formula & space group & theory & optical dielectric constant & ionic dielectric constant & index of refraction & birefringence magnitude & sub-gap reflectivity R & electronic part of the polarisability (α_el) [Å³ per formula unit] \\
\hline
C₂H₆K₃O₈P & P1̄ & r2SCAN and r2SCAN+rVV10 & 2.26 & 2.55 & 1.50 & 0.061 & 0.040 & 16.7 \\